Computed values

Crystal, Symmetry, Method, Unit cell volume [Å³], Number of atoms in the cell
Nb2GeAs3, P-4m2, LDA, 100.3, 6